Simulation summary

| formula | space group | case | functional | cubic anharmonicity of the forces at classical thermal amplitudes as a percentage of the harmonic term | 4ph percentage of the scattering rate of heat-carrying modes | percentage contribution of tunneling to thermal conductivity |
|---|---|---|---|---|---|---|
| LaAs2P3 | P21/m | at 300 K | DFT (r2SCAN) | 18 | 23 | 5 |
| beta-PbO2 | P42/mnm | at 600 K | DFT (r2SCAN) | 23 | 19 | 6 |
| monoclinic SrTa₂O₆ | C2/m | at 600 K | DFT (r2SCAN) | 20 | 10 | 9 |
| tetragonal In₂WO₆ | P4₂/mnm | at 300 K | DFT (r2SCAN) | 15 | 6 | 4 |